## cadmium metagermanate ilmenite(10-11) slab, O termination above Ge
DFT-r2SCAN results
surface formation energy: 0.98 J/m^2

## cubic Sr6In2N(3 3 1) slab (space group Fm-3m)
DFT-r2SCAN results
surface formation energy: 0.62 J/m^2

## Sc2HfPd3Ge3 (space group Amm2), (010) surface, 11.6 Å film
vdW-DF3-opt2 results
remark: doubtful: it includes the strain energy of another functional's geometry
surface formation energy: 1.88 J/m^2

## trigonal RbScHgBr6(11-20) slab (space group P312), 10.6 Å thin film
DFT-r2SCAN results
surface formation energy: 0.13 J/m^2

## tetragonal zirconium silicon telluride(0 0 1) slab (space group P4/nmm)
DFT-r2SCAN results
surface formation energy: 0.07 J/m^2

## orthorhombic Rh2InSi(1 0 1) slab (space group Pnma)
DFT-r2SCAN results
surface formation energy: 1.25 J/m^2

## hexagonal Cd3SSeTe(10-10) slab (space group P6_3mc), 7.5 Å thin film
DFT-HSE06 results
surface formation energy: 0.22 J/m^2

## škáchaite (CaCo(CO3)2), (0001) slab, a half-occupied layer of Co termination above CO3
r2SCAN+U results
surface formation energy: 0.86 J/m^2

## cubic RaNbO3(1 0 0) slab (space group Pm-3m)
DFT-r2SCAN results
surface formation energy: 1.17 J/m^2

## TaCuSi (space group I4/mmm), (112) surface
DFT-r2SCAN results
surface formation energy: 1.96 J/m^2

## cubic ZrIrNiAl(1 1 0) slab (space group F-43m), 8.8 Å thin film
PET-OMat-S (machine-learned potential) results
surface formation energy: 1.48 J/m^2

## tetragonal ordered CdTe0.25Se0.25S0.5(0 0 1) slab (space group I-42m)
DFT-r2SCAN results
surface formation energy: 0.48 J/m^2

## monoclinic TaMo5N9(0 0 1) slab (space group Cm)
DFT-r2SCAN results
surface formation energy: 2.37 J/m^2

## Ti3TaOs5Ge (space group P21/m), (103) surface
DFT-r2SCAN results
surface formation energy: 2.63 J/m^2

## monoclinic Rb4NaTiWO3F9(1 1 1) slab (space group Pm)
DFT-r2SCAN results
surface formation energy: 0.27 J/m^2

## tetragonal Sr3Sc2O6(1 0 2) slab (space group I4/mmm)
DFT-r2SCAN results
surface formation energy: 1.01 J/m^2